Computed values

DFT (LDA) predicts that MgLa2SiO6 (I4/m) has a volume of the unit cell of 212.6 Å³ and a number of atoms in the cell of 20.
TM gives tantalum monocarbide (TaC) (P-62m) a unit-cell volume (Z = 3) of 71.88 Å³ and a volume per atom of 11.98 Å³.
hybrid DFT (HSE06) gives NbCu2Au15In2 (C2/m) a cell volume V (Z = 2) of 694.0 Å³.
hybrid DFT (HSE06) predicts that Ba2ZnUO6 (Fm-3m) has a volume of the unit cell (Z = 4) of 590.8 Å³.